Simulation summary

Task: estimate the PBE result for ScZnInO4 in R3m.
Answer: unit cell volume (hexagonal axes, 21 atoms) 272.8 Å³

Task: estimate the PBE+U result for Li2Mn3O6 in P-1.
Answer: unit cell volume (11 atoms) 113.0 Å³

Q: What does PBEsol give for Cs2PdH2 in Pnnm?
A: The conventional cell volume is 308.5 Å³ and the number of formula units Z is 2.

Task: estimate the r2SCAN+rVV10 result for cubic BaZrO3 in Pm-3m.
Answer: conventional cell volume 73.75 Å³, number of formula units Z 1 and volume per atom 14.75 Å³

Task: estimate the r2SCAN+rVV10 result for Rb4AgCl6 in P4/mnc.
Answer: conventional cell volume 653.6 Å³, number of atoms in the cell 22 and volume per atom 29.71 Å³

Q: What does vdW-DF-cx give for MgAs2Te4 in R-3m?
A: The unit cell volume (hexagonal axes, Z = 3) is 582.8 Å³.

Task: estimate the r2SCAN+U result for TlFeI3 in Pnma.
Answer: unit cell volume 703.8 Å³ and number of formula units Z 4

Q: What does r2SCAN give for GdScS3 in Pnma?
A: The conventional cell volume is 431.4 Å³ and the number of formula units Z is 4.

Q: What does r2SCAN give for Hf4GeSi in I422?
A: The unit cell volume is 226.3 Å³, the number of atoms in the cell is 12 and the volume per atom is 18.86 Å³.

Q: What does OFR2 give for BaMg2As2 in I4/mmm?
A: The volume of the conventional unit cell (10 atoms) is 249.8 Å³ and the volume per atom is 24.98 Å³.

Q: What does HSEsol give for antifluorite K2PdCl6?
A: The cell volume V is 909.7 Å³ and the number of atoms in the cell is 36.

Q: What does r2SCAN give for Li3Cu3V2O8 in Pm?
A: The volume of the unit cell is 176.3 Å³, the number of atoms in the cell is 16 and the volume per atom is 11.02 Å³.

Q: What does r2SCAN give for La3Ni2Zn in P2_1/c?
A: The unit cell volume is 553.7 Å³ and the number of atoms in the cell is 24.

Q: What does r2SCAN give for Mg2In in P-62m?
A: The unit-cell volume is 203.7 Å³, the number of formula units Z is 3 and the volume per atom is 22.63 Å³.

Task: estimate the r2SCAN result for HfAuGa2 in P4/mmm.
Answer: unit cell volume (4 atoms) 68.56 Å³

Q: What does r2SCAN give for BaPbHfZrO6 in I-4?
A: The cell volume is 286.4 Å³ and the number of formula units Z is 2.

Q: What does PBE0 give for beryllonite (NaBePO4) in P21/c?
A: The cell volume V (Z = 12) is 905.5 Å³ and the volume per atom is 10.78 Å³.

Q: What does rev-vdW-DF2 give for rock-salt YTe in Fm-3m?
A: The volume of the conventional unit cell is 233.2 Å³, the number of atoms in the cell is 8 and the volume per atom is 29.15 Å³.

Q: What does HSE06 give for chalcopyrite ZnGeAs2 in I-42d?
A: The cell volume V (16 atoms) is 364.3 Å³.

Q: What does PET-OMAD-S (machine-learned potential) give for Cd3HgS4 in Pmn2_1?
A: The cell volume (16 atoms) is 398.1 Å³.

Task: estimate the PBEsol result for Ag2SbPS6 in Cm.
Answer: unit cell volume (Z = 2) 433.0 Å³

Q: What does PBE give for Ni3Ag3GaBi in Pmm2?
A: The unit cell volume (8 atoms) is 136.6 Å³ and the volume per atom is 17.08 Å³.

Task: estimate the PBEsol result for NbWSi3C5 in P3m1.
Answer: unit-cell volume (Z = 1) 114.9 Å³

Q: What does SevenNet-0 (machine-learned potential) give for BaTi2ZrO6 in P4/mmm?
A: The unit-cell volume is 122.7 Å³ and the number of formula units Z is 1.